{"compound": "AgC₄N₄Pt", "space_group": "Cmcm, no. 63", "system": "fixed NiAgC₄N₄ cell", "method": "r2SCAN+D3(BJ)", "lowest zone-centre optic mode frequency (negative when imaginary) [cm⁻¹]": -154.3}
{"compound": "Cs2AgIrCl6", "space_group": "Fm-3m", "method": "PBEsol", "formation enthalpy [eV per atom]": -1.17}
{"compound": "NaAl3Si3O11", "space_group": "P21/c", "method": "r2SCAN", "magnetic moment [Bohr magnetons per atom]": 0.00}
{"compound": "Sc3Co3SnGe2", "space_group": "P-62m", "system": "double counting: fixed, kelvin: 300", "method": "PBEsol+DMFT at 300 K with a fixed double counting", "magnetic-ion contribution to the states at the poorer edge of the DMFT gap (0 if there is no gap or a wide band sets it) [%]": 0.00}